Computed values

According to rVV10, rhombohedral niobium(IV) selenide [No. 166] has a DOS near EF (about ±0.4 eV) of 0.568 states/eV per atom.

At the r2SCAN level, FeB-type titanium monoboride (at 600 K) (remark: metallic, and in good metals electrons carry most of the heat; by r2SCAN, their part is 46 W/(m K) at 300 K; the lattice part leaves out scattering by electrons, so may be too high) shows a lattice component of thermal conductivity (κl) of 32 W/(m·K), a phonon thermal conductivity of the isotopically pure crystal of 34 W/(m·K), a κ_lat (grain size 100 nm) of 17 W/(m·K), a lattice contribution to the thermal diffusivity of 9.1 mm²/s, a CV per unit volume of 3.54 MJ/(m³ K) and a heat-capacity-weighted anharmonic phonon linewidth as a percentage of frequency of 0.90.

At the r2SCAN+rVV10 level, monoclinic Li₃PoO₄H [No. 11] shows an energy above hull (E_hull) of 0.0 meV atom⁻¹, a cohesive energy of the solid of 4.02 eV/atom, a theoretical density of 4.90 g/cm^3 and a formation energy with SOC of -1.621 eV/atom.

At the r2SCAN+rVV10 level, monoclinic Al₂Cu₂Te₃Se [No. 5] (at 600 K) shows a frequency ω at which the normalized cumulative κL reaches 50% of 33 cm⁻¹ and a frequency ω at which the normalized cumulative κL reaches 90% of 74 cm⁻¹.

At the r2SCAN + spin-orbit coupling level, n-type conduction in cubic AlRhFeTi [No. 216] (remark: The undoped crystal's own electrons and holes change the coefficient by 10 μV/K or more up to 10¹⁸ per cm³ at 300 K, up to 10¹⁹ at 600 K and up to 10²⁰ at 900 K, and the second set's often at heavier doping and lower temperature too. Those values, of which some even have their sign reversed, hang on the gap, and on giving electrons and holes the same relaxation time. HSE06 gives these bands a gap of 1.28 eV) shows a S (600 K, doping 1e+18 cm⁻³) of 42 μV K⁻¹, a S (600 K, doping 1e+19 cm⁻³) of -206 μV K⁻¹, a S (600 K, doping 1e+20 cm⁻³) of -353 μV K⁻¹ and a S (600 K, doping 1e+21 cm⁻³) of -169 μV K⁻¹.

At the r2SCAN level, EuAsO2Cl [P21/m] shows an energy above hull (E_hull) of 104 meV atom⁻¹, a cohesive energy of the solid of 4.54 eV/atom and a theoretical density of 4.96 g/cm^3.

According to r2SCAN, monoclinic NbAc₂NaO₆ [No. 14] has a splitting of the top two valence bands of 0.00 eV.

According to r2SCAN+rVV10 with HSE06 band edges, Cd(0001) in contact with LaPO₄(010) (monazite structure) has a φBn of 3.12 eV.

At the AM05 level, hexagonal SnGaTi₄ [No. 187] (-0.5% biaxial strain in the (0001) plane) shows a DOS near EF (about ±0.2 eV) of 1.033 states/eV per atom.

At the r2SCAN level, tetragonal Zn₃Ni₁₂Fe [No. 123] shows a heat of formation of -0.12 eV/atom.

According to r2SCAN, K3NaPd2F9 [P-3m1] has a shortest Pd–F distance of 2.05 Å, a shortest Na–F distance of 2.19 Å and a shortest K–F distance of 2.91 Å.

At the LDA level, rhombohedral W₃Ti₂ [No. 166] (+3% biaxial strain in the (0001) plane) shows a lowest zone-centre optic mode frequency (negative when imaginary) of 141.6 cm⁻¹.

According to r2SCAN, orthorhombic SnZr₅ [No. 65] has a Bader volume averaged over Zr sites of 21.1 Å3 and a Bader volume averaged over Sn sites of 30.9 Å3.

At the HSE06 level, the (0001) surface of Hf2(CN2)N2 [P-3m1] (ending in N over Hf, from the bulk band edges) shows a surface ionization potential (IP) of 7.10 eV.

At the r2SCAN level, monoclinic Pd₂Y₂Ge [No. 15] shows a theoretical E_gap of 0.00 eV.

At the r2SCAN level, tetragonal Al₂ZnFe₅ [No. 139] shows a theoretical density of 6.67 g/cm^3.

According to r2SCAN+rVV10, triclinic C₂₈H₂₂Ag₂Cl₂O₈ [No. 2] has a bulk modulus divided by modulus of rigidity of 3.29, a longitudinal speed of sound of 3.31 km s⁻¹, a transverse elastic wave velocity vt of 1.54 km s⁻¹, an average speed of sound of 1.73 km s⁻¹, a Debye temperature θD of 240 K and a theoretical minimum κL of 0.77 W/(m·K).

According to r2SCAN+rVV10, monoclinic Au₂Ba₃As₄ [No. 12] (remark: metallic, and in good metals electrons carry most of the heat) has a bulk modulus divided by modulus of rigidity of 1.90, a longitudinal speed of sound of 3.48 km s⁻¹, a transverse elastic wave velocity vt of 1.93 km s⁻¹, an average speed of sound of 2.15 km s⁻¹, a Debye temperature θD of 212 K and a theoretical minimum κL of 0.45 W/(m·K).

According to r2SCAN, orthorhombic NiCrGdSmSi₄ [No. 59] has a theoretical density of 6.34 g/cm^3, an E_compound − E_competing phases of 37 meV atom⁻¹ and a total density of states (TDOS) at EF of 0.33 per eV per atom.

At the r2SCAN level, tetragonal Sn₃RuLa [No. 107] shows a shortest Ru–Sn distance of 2.51 Å and a shortest La–Sn distance of 3.44 Å.

According to PBEsol, trigonal WV₂TiN₄ [No. 156] has an average volume per atom of 9.1 Å3/atom.

At the PBEsol+DMFT level, orthorhombic Cu₂BaO₃ [No. 65] shows a highest long-lived on-site d-electron moment in the paramagnetic (PM) phase of 0.789 μB and a largest instantaneous d-shell magnetic moment of 0.920 μB.

According to r2SCAN, Ba2Mg17 [R-3m] has a ρ (I ∥ a) at room temperature of 36 μΩ-cm and an electrical resistivity along the c axis at room temperature of 28 μΩ-cm.

At the r2SCAN+rVV10 level, tetragonal Bi₄SnBa₂ [No. 139] shows a CIE L* of 87, a CIELAB a* of -1, a CIELAB b* (+ yellow, − blue) of 11 and a C*ab of 11.